We ran r2SCAN+rVV10 on 2H-copper aluminum oxide in P63/mmc and found that its calculated EP at the smallest direct gap is 2.17 eV.
When GeS2 in Cmc21 (gap: HSE06, wavelength: 589, thickness: 500) is calculated with r²SCAN, the calculated EP at the smallest direct gap is 0.00 eV.
When Rb2LiSb in P63/mmc is calculated with r²SCAN, the calculated EP at the smallest direct gap is 0.00 eV and the calculated energy of the absorption threshold above the fundamental gap is 0.20 eV.
We ran r²SCAN on tetragonal Mg4NO4Sc in I4/m and found that its calculated EP at the smallest direct gap is 0.22 eV.
We ran r²SCAN on thortveitite-type calcium pyroarsenate and found that its calculated EP at the smallest direct gap is 1.17 eV.
We ran r²SCAN on tetragonal MgO5V4 in I4/mmm (gap: HSE06, wavelength: 589, thickness: 500) and found that its calculated EP at the smallest direct gap is 0.00 eV.
We ran r2SCAN+rVV10 on spinel CdLu2Se4 (gap: HSE06, wavelength: 589, thickness: 500) and found that its calculated EP at the smallest direct gap is 1.79 eV.
We ran r²SCAN on triclinic GaNaO5Zn3 in P1 (gap: HSE06, wavelength: 589, thickness: 500) and found that its calculated EP at the smallest direct gap is 1.64 eV.